DFT-r2SCAN gives Ba4Cu3TiO9 (space group Pm-3n) a Pugh's ratio B/G of 2.07, a longitudinal wave velocity of 5.82 km/s, a transverse elastic wave velocity vt of 3.15 km/s, a mean acoustic wave velocity of 3.52 km/s, a θ_Debye of 431 K and a κL,min of 1.1 W/m·K.
DFT-r2SCAN predicts that ZnNi3Ca2P4 (space group P-4m2) has a plasma frequency of 3.71 eV, an RMS Fermi velocity of 5.13 ×10⁵ m/s, a ρλ of 19.0 ×10⁻¹⁶ Ω m², a plasma frequency along the direction where it is lowest of 2.40 eV, a plasma frequency along the direction where it is highest of 4.22 eV and a resistivity scaling figure of merit ρλ for the best axis of 14.9 ×10⁻¹⁶ Ω m².
r2SCAN with HSE06 band edges gives the Mo_Si defect in silicon (remark: further charges may be stable) an unpaired electron number in the q = 0 state of 2 and an unpaired electron number in the q = -1 state of 1.
DFT-r2SCAN predicts that Zn2V3TiC2 (space group P3m1) has a bulk modulus of 161 GPa.